First-principles data

Within r²SCAN, the (100) facet of CsAsF4 (space group No. 5) (15.2 Å film) is found to have a theoretical bandgap energy of 5.2 eV.
Within r2SCAN + SOC, electrons in Ag2BaS2 (space group No. 164) is found to have a Seebeck coefficient α for a doping density of 1e+18/cm³ at 300 K of -297 μV/K, a Seebeck coefficient α for a doping density of 1e+19/cm³ at 300 K of -124 μV/K and a Seebeck coefficient α for a doping density of 1e+20/cm³ at 300 K of -34 μV/K.
ordered GaP0.2Sb0.8 (space group No. 44) was studied in r²SCAN, where its crystallographic density Dx equals 5.347 g/cc, its average distance from each atom to its closest neighbor equals 2.540 Å, its lattice parameter a equals 4.251 Å, its lattice constant b equals 21.21 Å, its c-axis lattice parameter equals 5.969 Å and its average nearest-neighbor distance at the 4-coordinate Ga site equals 2.599 Å.
Within r2SCAN+rVV10, Ti3SbS8 (space group No. 166) (remark: metallic, and in good metals electrons carry most of the heat) is found to have a Pugh's ratio B/G of 1.77, a longitudinal wave speed cL of 4.42 km s⁻¹, a vt of 2.51 km s⁻¹, an average elastic wave velocity vm of 2.79 km s⁻¹, a θ_Debye of 300 K and a glass limit of κ_lat of 0.69 W/(m·K).